Simulation summary

- LiWSbO6 (space group Pbcn): HSE net magnetic moment μ 0.00 μ_B/atom
- YAgO2 (space group P63/mmc): HSEsol computed minimum vertical gap between the valence and conduction bands 4.26 eV, computed band gap with SOC 3.89 eV, mass per unit volume 5.92 g/cc, energy relative to competing phases -16 meV/atom
- Lu<sub>2</sub>ZrO<sub>5</sub> (space group Cmcm), Lu<sub>i</sub> defect, defect formation energy minimized over growth conditions: r2SCAN with HSE06 band edges defect formation energy at mid-gap -1.78 eV
- Li₆CuB₄O₁₀ (space group P1): r²SCAN VB effective density of states at 300 K 1.3e+21 cm^-3, E(VB) − E(VB−1) in the spin channel of the valence-band maximum 0.72 eV, splitting between the highest spin-up and highest spin-down valence states 0.51 eV
- Zr<sub>2</sub>Ni/AlGaN<sub>2</sub>(000-1) interface: r2SCAN with HSE06 band edges (remark: this method failed its lab check) barrier height Φ<sub>Bn</sub> 1.68 eV, barrier height Φ<sub>Bp</sub> 2.50 eV
- niobium titanium tantalum oxide glass (Ti/(Nb+Ti+Ta) = 0.36, Ta/(Nb+Ti+Ta) = 0.28): r2SCAN+rVV10 (remark: a learned potential made the glass) Cahill-Pohl minimum thermal conductivity at 300 K 0.85 W/(m K), Cahill-Pohl minimum thermal conductivity at high temperature 0.93 W/(m K), longitudinal sound velocity 4.52 km/s, transverse sound velocity v<sub>t</sub> 2.49 km/s
- InTiS<sub>2</sub> (space group C2/m): r²SCAN Im ε<sub>inter</sub> at ħω = 3 eV 6.7, Im ε<sub>inter</sub> at ħω = 5 eV 8.5
- CoPtSe<sub>4</sub> (space group P2/m), 2D slab, 1 ML: optPBE-vdW energy of cleavage 0.62 J m-2